First-principles data

When rhombohedral Sc3AgC (space group No. 167) is calculated with DFT (r2SCAN), the energy above hull is 0.0 meV/atom, the cohesive energy is 4.99 eV/atom, the states at Fermi level is 0.91 per eV per atom, the unenhanced Sommerfeld coefficient is 10.80 mJ/(mol K²) and the density is 4.64 g/cm³. When tetragonal Ca2NiAgN (space group No. 123) is calculated with DFT (r2SCAN), the energy above hull is 35 meV/atom, the cohesive energy is 3.84 eV/atom, the states at Fermi level is 0.38 per eV per atom, the unenhanced Sommerfeld coefficient is 4.45 mJ/(mol K²) and the density is 4.77 g/cm³. When Ca2PtAl3 (space group P63/mmc) is calculated with DFT (r2SCAN), the energy above hull is 0.0 meV/atom, the cohesive energy is 4.18 eV/atom, the states at Fermi level is 0.39 per eV per atom, the unenhanced Sommerfeld coefficient is 5.58 mJ/(mol K²), the density is 5.00 g/cm³ and the formation energy with spin-orbit coupling is -0.742 eV/atom. We ran DFT (r2SCAN) on YAg5 (space group F-43m) and found that its energy above hull is 30 meV/atom, its cohesive energy is 3.23 eV/atom, its states at Fermi level is 0.55 per eV per atom, its unenhanced Sommerfeld coefficient is 7.74 mJ/(mol K²) and its density is 8.94 g/cm³. We ran r2SCAN+rVV10 on orthorhombic ordered Sr1.5Ca0.5Sb (space group No. 72) and found that its energy above hull is 74 meV/atom, its cohesive energy is 3.30 eV/atom, its states at Fermi level is 0.10 per eV per atom, its unenhanced Sommerfeld coefficient is 0.69 mJ/(mol K²), its density is 4.29 g/cm³ and its formation energy with spin-orbit coupling is -1.032 eV/atom. When hexagonal La3PdPt2Pb3 (space group No. 189) is calculated with DFT (r2SCAN), the energy above hull is 0.0 meV/atom, the cohesive energy is 4.95 eV/atom, the states at Fermi level is 0.42 per eV per atom, the unenhanced Sommerfeld coefficient is 8.82 mJ/(mol K²), the density is 11.32 g/cm³ and the formation energy with spin-orbit coupling is -0.965 eV/atom. We ran r2SCAN+rVV10 on KCe2Te6 (space group Amm2) and found that its energy above hull is 56 meV/atom, its cohesive energy is 3.95 eV/atom, its states at Fermi level is 0.47 per eV per atom, its unenhanced Sommerfeld coefficient is 9.99 mJ/(mol K²), its density is 5.74 g/cm³ and its formation energy with spin-orbit coupling is -1.217 eV/atom. We ran DFT (r2SCAN) on tetragonal Y4Sc3 (space group No. 139) and found that its energy above hull is 79 meV/atom, its cohesive energy is 4.00 eV/atom, its states at Fermi level is 1.06 per eV per atom, its unenhanced Sommerfeld coefficient is 17.43 mJ/(mol K²) and its density is 3.90 g/cm³. We ran DFT (r2SCAN) on cubic SrCaAgSn (space group No. 216) and found that its energy above hull is 87 meV/atom, its cohesive energy is 3.04 eV/atom, its states at Fermi level is 0.55 per eV per atom, its unenhanced Sommerfeld coefficient is 5.20 mJ/(mol K²), its density is 5.09 g/cm³ and its formation energy with spin-orbit coupling is -0.536 eV/atom. We ran DFT (r2SCAN) on Co3Si (space group Fm-3m) and found that its energy above hull is 0.0 meV/atom, its cohesive energy is 4.95 eV/atom, its states at Fermi level is 0.70 per eV per atom, its unenhanced Sommerfeld coefficient is 6.64 mJ/(mol K²) and its density is 7.99 g/cm³. When monoclinic Ca2LaPd2 (space group No. 11) is calculated with DFT (r2SCAN), the energy above hull is 65 meV/atom, the cohesive energy is 3.86 eV/atom, the states at Fermi level is 0.57 per eV per atom, the unenhanced Sommerfeld coefficient is 6.65 mJ/(mol K²) and the density is 5.05 g/cm³. When CePt5Sb (space group P-1) is calculated with DFT (r2SCAN), the energy above hull is 0.0 meV/atom, the cohesive energy is 5.76 eV/atom, the states at Fermi level is 0.57 per eV per atom, the unenhanced Sommerfeld coefficient is 9.38 mJ/(mol K²), the density is 15.81 g/cm³ and the formation energy with spin-orbit coupling is -0.734 eV/atom. When orthorhombic CaCo6Ge6 (space group No. 71) is calculated with DFT (r2SCAN), the energy above hull is 67 meV/atom, the cohesive energy is 4.28 eV/atom, the states at Fermi level is 0.42 per eV per atom, the unenhanced Sommerfeld coefficient is 13.0 mJ/(mol K²) and the density is 7.86 g/cm³. We ran DFT (r2SCAN) on tetragonal BaMg2ZnIn (space group No. 107) and found that its energy above hull is 40 meV/atom, its cohesive energy is 2.14 eV/atom, its states at Fermi level is 0.61 per eV per atom, its unenhanced Sommerfeld coefficient is 7.20 mJ/(mol K²) and its density is 4.34 g/cm³. When Y2Pt2Bi (space group P4/mbm) is calculated with DFT (r2SCAN), the energy above hull is 79 meV/atom, the cohesive energy is 5.54 eV/atom, the states at Fermi level is 0.43 per eV per atom, the unenhanced Sommerfeld coefficient is 5.05 mJ/(mol K²), the density is 11.34 g/cm³ and the formation energy with spin-orbit coupling is -1.107 eV/atom. When Pr6Fe13Cd (space group I4/mcm) is calculated with DFT (r2SCAN), the energy above hull is 37 meV/atom, the states at Fermi level is 0.79 per eV per atom, the unenhanced Sommerfeld coefficient is 37.4 mJ/(mol K²), the density is 7.09 g/cm³ and the net moment without 4f moments is 30.65 μB per formula unit. We ran DFT (r2SCAN) on Mg2PdAl6 (space group P-3m1) and found that its energy above hull is 88 meV/atom, its cohesive energy is 3.41 eV/atom, its states at Fermi level is 0.31 per eV per atom, its unenhanced Sommerfeld coefficient is 6.66 mJ/(mol K²) and its density is 3.28 g/cm³. When tetragonal ScAg2In4 (space group No. 123) is calculated with DFT (r2SCAN), the energy above hull is 21 meV/atom, the cohesive energy is 3.00 eV/atom, the states at Fermi level is 0.34 per eV per atom, the unenhanced Sommerfeld coefficient is 5.67 mJ/(mol K²) and the density is 7.74 g/cm³. We ran DFT (r2SCAN) on orthorhombic YIrSb (space group No. 62) and found that its energy above hull is 0.0 meV/atom, its cohesive energy is 5.61 eV/atom, its states at Fermi level is 0.43 per eV per atom, its unenhanced Sommerfeld coefficient is 3.03 mJ/(mol K²), its density is 10.51 g/cm³ and its formation energy with spin-orbit coupling is -1.000 eV/atom. When trigonal Tl2GeAs2Te6 (space group No. 147) is calculated with r2SCAN+rVV10, the energy above hull is 77 meV/atom, the cohesive energy is 2.78 eV/atom, the states at Fermi level is 0.09 per eV per atom, the unenhanced Sommerfeld coefficient is 2.3 mJ/(mol K²), the density is 6.52 g/cm³ and the formation energy with spin-orbit coupling is -0.041 eV/atom. When tetragonal ordered ScMg1.5Zn0.5Au (space group No. 115) is calculated with DFT (r2SCAN), the energy above hull is 49 meV/atom, the cohesive energy is 3.20 eV/atom, the states at Fermi level is 0.47 per eV per atom, the unenhanced Sommerfeld coefficient is 4.44 mJ/(mol K²), the density is 6.95 g/cm³ and the formation energy with spin-orbit coupling is -0.530 eV/atom. When trigonal ordered CaNi2Ge0.5Si0.5 (space group No. 164) is calculated with DFT (r2SCAN), the energy above hull is 14 meV/atom, the cohesive energy is 4.41 eV/atom, the states at Fermi level is 0.54 per eV per atom, the unenhanced Sommerfeld coefficient is 5.08 mJ/(mol K²) and the density is 5.05 g/cm³. We ran DFT (r2SCAN) on orthorhombic Ni3RhSi2 (space group No. 26) and found that its energy above hull is 0.0 meV/atom, its cohesive energy is 5.42 eV/atom, its states at Fermi level is 0.29 per eV per atom, its unenhanced Sommerfeld coefficient is 4.08 mJ/(mol K²) and its density is 8.09 g/cm³. When Zr3Fe (space group Immm) is calculated with DFT (r2SCAN), the energy above hull is 114 meV/atom, the cohesive energy is 5.39 eV/atom, the states at Fermi level is 0.85 per eV per atom, the unenhanced Sommerfeld coefficient is 8.04 mJ/(mol K²) and the density is 6.85 g/cm³. We ran r2SCAN+rVV10 on SrZnBi2 (space group I4/mmm) and found that its energy above hull is 18 meV/atom, its cohesive energy is 2.72 eV/atom, its states at Fermi level is 0.16 per eV per atom, its unenhanced Sommerfeld coefficient is 1.48 mJ/(mol K²), its density is 8.10 g/cm³ and its formation energy with spin-orbit coupling is -0.530 eV/atom. When tetragonal VZn (space group No. 123) is calculated with DFT (r2SCAN), the energy above hull is 0.0 meV/atom, the cohesive energy is 3.22 eV/atom, the states at Fermi level is 0.49 per eV per atom, the unenhanced Sommerfeld coefficient is 2.32 mJ/(mol K²) and the density is 6.99 g/cm³. When tetragonal Y2TaIr4Ge3 (space group No. 115) is calculated with DFT (r2SCAN), the energy above hull is 59 meV/atom, the cohesive energy is 6.47 eV/atom, the states at Fermi level is 0.55 per eV per atom, the unenhanced Sommerfeld coefficient is 12.9 mJ/(mol K²), the density is 12.32 g/cm³ and the formation energy with spin-orbit coupling is -0.834 eV/atom. When YCuIn (space group P-62m) is calculated with DFT (r2SCAN), the energy above hull is 0.0 meV/atom, the cohesive energy is 3.97 eV/atom, the states at Fermi level is 0.37 per eV per atom, the unenhanced Sommerfeld coefficient is 2.61 mJ/(mol K²) and the density is 7.07 g/cm³. When orthorhombic BaSr2 (space group No. 71) is calculated with DFT (r2SCAN), the energy above hull is 14 meV/atom, the cohesive energy is 1.87 eV/atom, the unenhanced Sommerfeld coefficient is 8.16 mJ/(mol K²) and the density is 2.87 g/cm³. We ran DFT (r2SCAN) on DyRuAsO (space group P4/nmm) and found that its energy above hull is 0.0 meV/atom, its states at Fermi level is 0.23 per eV per atom, its unenhanced Sommerfeld coefficient is 2.20 mJ/(mol K²) and its density is 9.07 g/cm³. We ran DFT (r2SCAN) on monoclinic LaPdAuSn2 (space group No. 11) and found that its energy above hull is 34 meV/atom, its cohesive energy is 4.35 eV/atom, its states at Fermi level is 0.44 per eV per atom, its unenhanced Sommerfeld coefficient is 5.15 mJ/(mol K²), its density is 9.51 g/cm³ and its formation energy with spin-orbit coupling is -0.766 eV/atom. We ran DFT (r2SCAN) on orthorhombic Ca2Pd3Sn4 (space group No. 64) and found that its energy above hull is 45 meV/atom, its cohesive energy is 3.94 eV/atom, its states at Fermi level is 0.40 per eV per atom, its unenhanced Sommerfeld coefficient is 8.55 mJ/(mol K²), its density is 7.37 g/cm³ and its formation energy with spin-orbit coupling is -0.655 eV/atom.